DFT results

Al3Cu2Pd in P4/mmm, (001) biaxial strain, ε = -0.8%
functional: HSE06
calculated energy gap: 0.00 eV

hexagonal lanthanum oxide in P-3m1, vacant La site
functional: HSE06
remark: further charges may be stable
(3+/2+) thermodynamic transition level above the valence band edge: 0.32 eV
(3+/2+) thermodynamic transition level below the conduction band edge: 4.96 eV
(2+/1+) thermodynamic transition level above the valence band edge: 0.83 eV
(2+/1+) thermodynamic transition level below the conduction band edge: 4.45 eV
(1+/1-) thermodynamic transition level above the valence band edge: 1.18 eV
(1+/1-) thermodynamic transition level below the conduction band edge: 4.09 eV

Co4MnTi3 (01-18) in R-3m
functional: RPBE
remark: on (01−18), with the saddle 0.28 eV below the gas
RPBE activation energy for H2O dissociation from the gas phase: 0.00 eV

Zn2Cu3Ni3 in Pmmm
functional: r2SCAN
maximum ρλ over the transport axes: 12.8 ×10⁻¹⁶ Ω m²